bütschliite K2CaC2O6 was studied in RPBE, where its modulus of elasticity in shear (isotropic) equals 16.3 GPa, its E_iso equals 40.9 GPa, its ν_iso equals 0.253, its elastic stiffness constant C11 equals 86.8 GPa, its elastic stiffness constant C12 equals 22.4 GPa and its elastic stiffness constant C13 equals 9.9 GPa.